{"formula": "1T-Ta2CS2", "xc": "r2SCAN+rVV10", "phonon entropy S_ph(50 K) [J/(mol K)]": 9.0, "phonon entropy S_ph(100 K) [J/(mol K)]": 32.5, "phonon entropy S_ph(200 K) [J/(mol K)]": 80.0, "phonon entropy S_ph(298 K) [J/(mol K)]": 117.5, "phonon entropy S_ph(600 K) [J/(mol K)]": 195.5, "phonon entropy S_ph(1000 K) [J/(mol K)]": 257.0}
{"formula": "FeAl(BO3)2", "sg": "R-3", "xc": "r2SCAN+U", "phonon entropy S_ph(50 K) [J/(mol K)]": 2, "phonon entropy S_ph(100 K) [J/(mol K)]": 14, "phonon entropy S_ph(200 K) [J/(mol K)]": 60, "phonon entropy S_ph(298 K) [J/(mol K)]": 110, "phonon entropy S_ph(600 K) [J/(mol K)]": 235, "phonon entropy S_ph(1000 K) [J/(mol K)]": 348}
{"formula": "K2Co(CO3)2·4H2O", "sg": "P21/c", "xc": "r2SCAN+U+rVV10", "phonon entropy S_ph(50 K) [J/(mol K)]": 32, "phonon entropy S_ph(100 K) [J/(mol K)]": 104, "phonon entropy S_ph(200 K) [J/(mol K)]": 239, "phonon entropy S_ph(298 K) [J/(mol K)]": 347, "phonon entropy S_ph(600 K) [J/(mol K)]": 596, "phonon entropy S_ph(1000 K) [J/(mol K)]": 821}
{"formula": "MgAl2Te2Se2", "sg": "P1", "xc": "r2SCAN+rVV10", "phonon entropy S_ph(50 K) [J/(mol K)]": 36.4, "phonon entropy S_ph(100 K) [J/(mol K)]": 91.7, "phonon entropy S_ph(200 K) [J/(mol K)]": 178.5, "phonon entropy S_ph(298 K) [J/(mol K)]": 240.1, "phonon entropy S_ph(600 K) [J/(mol K)]": 356.3, "phonon entropy S_ph(1000 K) [J/(mol K)]": 444.5}